Calculated properties

Sc6WO12 (scandium tungsten oxide) (space group R-3, #148) | HSE06 | static relative permittivity 30
YRuPtSi2 (yttrium ruthenium platinum silicide) (space group I-4m2, #119) | r2SCAN | elastic constant C11 295 GPa | elastic constant C12 136 GPa | elastic constant C13 98.0 GPa | elastic constant C33 289 GPa | elastic constant C44 99.2 GPa | elastic constant C66 141 GPa
Al2B4SbAs5 (space group Cm, #8) | HSE06 | mean density of states in a window of roughly ±0.4 eV centred on EF 0.073 states/eV per atom
ThNi3Si2 (thorium nickel silicide) (space group C2/m, #12) | r2SCAN | formation enthalpy -0.7 eV per atom
Pt7Zn12 (space group Pbam) | r2SCAN | 5d-projected local density of states at the Fermi level per eV per platinum atom 0.16 | 3d-projected local density of states at the Fermi level per eV per zinc atom 0.006
Mg2ZnTe3 (magnesium zinc telluride) (space group Cc, #9) | r²SCAN and r²SCAN+rVV10 | clamped-ion dielectric permittivity ε(∞) 5.76 | ionic dielectric constant ε_ion 2.41 | index of refraction 2.40 | birefringence 0.012 | electronic zero-frequency reflectivity R(0) 0.170 | high-frequency polarizability α∞ 27.8 Å³ per formula unit
β-sodium titanium pyrophosphate | r²SCAN+U and HSE06 | maximum polar LO phonon wavenumber 1268 1/cm
K2CeAcO4 (potassium cerium actinium oxide) (space group P2/m, #10) | r²SCAN+U | hull distance 10 meV atom⁻¹ | ρ 5.54 g/cm³
Fr5Br2I3 (space group C2/m) | PET-MAD-S 1.6+D3(BJ) (machine-learned potential) | lowest zone-center optical phonon frequency (negative if imaginary) 22.54 1/cm
CaMnPF (space group P4/nmm, #129) | r2SCAN | magnetic moment 0.0 μ_B/atom
beta-TeI (space group C2/m) | r²SCAN+rVV10 | elastic constant C44 3.9 GPa | elastic constant C55 9.7 GPa | elastic constant C66 10.1 GPa | elastic constant C15 -0.7 GPa | elastic constant C25 -2.7 GPa | elastic constant C35 9.3 GPa
NaHgOsO4 (sodium mercury osmium oxide) (space group Cmcm, #63) | HSE06 | theoretical direct band gap 1.53 eV
intermetallic ScCd2Sn (space group P4/mmm, #123) | r2SCAN | R at λ = 450 nm 53 % | R at λ = 550 nm 65 % | R at λ = 633 nm 67 % | R at λ = 650 nm 67 %
intermetallic Ba4MgIn (space group P4/mmm, #123) | HISS | lowest zone-center optical phonon frequency (negative if imaginary) 25.36 1/cm
SrMgH4 (strontium magnesium hydride) (space group Cmc21, #36), (010) surface, film 19.9 angstroms in thickness | HSE06 | film thickness (nucleus to nucleus) 18.86 Å | shortest interatomic distance d_min 1.861 Å
Nb3SeI3Cl4 (space group P3m1, #156) | r²SCAN+rVV10 | in-plane (ab) hole effective mass 7.0 m_e | effective hole mass along the crystallographic c axis 13 m_e
TiSiTe (space group P4/ncc, #130) | r²SCAN+D4 | interlayer sliding barrier 0.52 meV/Å² | barrier height for layer gliding (at the higher-barrier gap where there are two) 0.52 meV/Å²
intermetallic LiPd2In (space group I4/mmm, #139) | r2SCAN | mean imaginary part of the interband dielectric function from 800 to 2500 nm 23
cesium hydrosulfide(101) surface (space group I4/m, #87), terminated by H over CsS2H, from the bulk band edges | r²SCAN+rVV10 | valence band maximum below the vacuum level 4.8 eV
Ba4Mn2O7 (space group Cmce) | r²SCAN+U | critical temperature for antiferromagnetic order 104 K | T_MFA 325 K | paramagnetic Curie–Weiss temperature 175 K | magnon bandwidth W 71 meV | fastest spin-wave speed 7.9 km/s
Cu2ZnGeTe2S2 (space group Fmm2, #42), 300 K | r2SCAN | phonon thermal conductivity (κph) 5.7 W m-1 K-1 | phonon thermal conductivity of the isotopically pure crystal 5.8 W m-1 K-1 | κL at 100 nm grain size 2.9 W m-1 K-1 | phonon thermal diffusivity Dph 3.3 mm²/s | ρc_v 1.72 MJ/(m³ K) | heat-capacity-weighted relative anharmonic linewidth (% of phonon frequency) 2.6
Li2TiVO4 (lithium titanium vanadium oxide) (space group P2/m, #10) | r²SCAN+U | hole eff. mass (b direction) 2.1 m_e | effective hole mass mh parallel to [101] 3.9 m_e
V2SiO4 (space group Pnma, #62), 300 K | r²SCAN+U | a-axis phonon thermal conductivity κph 16 W m-1 K-1 | LTC along the b-axis 20 W m-1 K-1 | lattice thermal conductivity along the c axis 25 W m-1 K-1
K2Cu2IrO6 (potassium copper iridium oxide) (space group R-3m, #166) | r²SCAN+U | Drude plasma energy ħΩ_p 2.06 eV | Fermi velocity vF (rms) 2.63 ×10⁵ m/s | electrical resistivity times electron MFP 32.0 ×10⁻¹⁶ Ω m² | minimum unscreened plasma frequency 0.38 eV | ωp,max 2.51 eV | resistivity × MFP along the best axis 21.6 ×10⁻¹⁶ Ω m²
I4mm Pb2ZrTiO6(110) [perovskite (100)] on P4/nmm LaOF(001) | r²SCAN+rVV10 | work of interfacial separation 1.87 J m⁻² | shortest interatomic distance across the interface 1.94 Å | dipole-induced potential shift at the interface -1.72 eV
Sc3CrS6 (scandium chromium sulfide) (space group R-3, #148) | r²SCAN+SOC | spin-only saturation magnetization μ₀M_s 0.17 T
Zn2MnWN4 (space group I-42m) | r²SCAN+SOC | MAE per unit volume 0.54 MJ/m³ | magnetic anisotropy ΔE 0.33 meV per magnetic atom
CuHg2InS4 (copper mercury indium sulfide) (space group Cm, #8), (100) plane strained biaxially by -1.2% | PET-OMat-S+D3(BJ) (machine-learned potential) | elastic strain energy 2.020 meV atom⁻¹ | average in-plane stress (tensile positive) -1.165 GPa
intermetallic Y2Au6Zn (space group P-3m1, #164) | r2SCAN | electric field gradient Vzz at Y -2.03 ×10²¹ V/m² | yttrium electric field gradient (EFG) asymmetry parameter 0.00 | electric field gradient Vzz at Zn 0.08 ×10²¹ V/m² | zinc electric field gradient (EFG) asymmetry parameter 0.00
YPu2I6 (space group C2/m) | r²SCAN+rVV10 | formation enthalpy -1.4 eV per atom
intermetallic BaLaAl (space group Imm2, #44) | r2SCAN | max. atomic-sphere spin moment ms 0.18 μB
K3Ba2N (space group P-3m1) | r2SCAN | B0 10 GPa